According to PBEsol, orthorhombic SrGa2Al4 [No. 65] (remark: without LO-TO splitting) has an ω_max(Γ) of 295 cm-1.
According to r2SCAN, MgZrTi2N [P4/mmm] has a nearest-neighbour bond length d(Ti–N) of 2.09 Å, a nearest-neighbour bond length d(Zr–N) of 2.27 Å and a nearest-neighbour bond length d(Mg–Zr) of 2.96 Å.
According to r2SCAN, monoclinic MgSc2Zr3N6 [No. 12] has a Re(ε) at 633 nm of -0.28 and an imaginary dielectric function ε2(633 nm) of 0.80.
At the r2SCAN level, orthorhombic Ni14RuGa [No. 38] shows a 3d-projected local density of states at the Fermi level per eV per nickel atom of 1.11, a 4d-projected local density of states at the Fermi level per eV per ruthenium atom of 1.12, a 4s-projected local density of states at the Fermi level per eV per gallium atom of 0.11 and a 4p-projected local density of states at the Fermi level per eV per gallium atom of 0.19.